First-principles data

crystal; symmetry; functional; contrast of the reflectance between polarisations at 555 nm [points]
Ba3C6NF2; R3m; DFT-r2SCAN; 10